Calculated properties

RaCe2MnS5 (I4/mcm) by r2SCAN → convex hull distance ΔE_hull 0.0 meV atom⁻¹, atomization energy per atom 5.19 eV per atom, crystal density 5.41 g/cc, ΔH_f (incl. SOC) -2.145 eV per atom
CoIrNi₂ (I4̄m2) by r2SCAN → formation energy -0.01 eV per atom
Ni₅Rh₄V₄ (I4/m) by r2SCAN → formation energy -0.25 eV per atom
La2Zr2O7 (Fd-3m), holes by HSE06+SOC → thermopower at 300 K for a doping level of 1e+18 cm⁻³ 714 μV/K, thermopower at 300 K for a doping level of 1e+19 cm⁻³ 516 μV/K, thermopower at 300 K for a doping level of 1e+20 cm⁻³ 321 μV/K, thermopower at 300 K for a doping level of 1e+21 cm⁻³ 140 μV/K
C₂LiO₂ (C2/m), N atom occupying an O lattice site (N_O), Wyckoff site 4h, x = 0, y = 0.26, z = 0.5, growth conditions giving the lowest defect formation energy by r2SCAN with HSE06 band edges → defect formation enthalpy with the Fermi energy at midgap 2.48 eV
BaPdIn (P-62m), (10-10) surface, 20.1 Å film by r2SCAN+D3(BJ) → workfunction 2.00 eV
rankinite (Ca₃O₇Si₂), electrons in the conduction band by r2SCAN+SOC → highest power factor normalised by the relaxation time at 300 K 3.0 ×10¹⁰ W/(m K² s), highest power factor normalised by the relaxation time at 600 K 8.2 ×10¹⁰ W/(m K² s), highest power factor normalised by the relaxation time at 900 K 15 ×10¹⁰ W/(m K² s)
Sc4CuZn2Al (R-3m) by r2SCAN → bare Drude plasma energy 3.85 eV, minimum unscreened plasma energy over polarizations 3.79 eV, lowest plasmon frequency 13.47 eV, fraction of incident sunlight absorbed by an opaque specimen 48 %, luminous transmittance of a 10 nm thick film 28 %, spectral extent of optical hyperbolicity 0.00 eV